DFT results

With DFT (r2SCAN), we obtain for monoclinic intermetallic Hf₂Co₃Zn₂ (C2/m) a formation energy from the elements of -0.24 eV per atom.
Calculations on rhombohedral intermetallic V₂WMo₂ (R3̄m) with PBEsol + SOC yield a plasma frequency of 6.1 eV, a ⟨v_F²⟩^(1/2) of 0.60 ×10⁶ m/s, a ħω_ln of 24 meV, a ħω̄_2 of 28 meV, a product λ⟨ω²⟩ of electron-phonon coupling strength and mean-square phonon energy of 190 meV² and an energy below which phonons contribute 50% of the EPC constant λ of 28 meV.
Calculations on BaZnSi (P63/mmc) with DFT (r2SCAN) yield a single-axis rms displacement u_rms (Ba, 0 K) of 0.041 angstrom, a single-axis rms displacement u_rms (Zn, 0 K) of 0.047 angstrom and a single-axis rms displacement u_rms (Si, 0 K) of 0.056 angstrom.
Calculations on hexagonal intermetallic HfTaPd₆ (P6₃/mmc) with DFT (r2SCAN) yield an absolute value of eQV_zz/h at the tantalum nucleus of 1570 MHz and a highest nuclear quadrupole resonance frequency of tantalum of 336 MHz.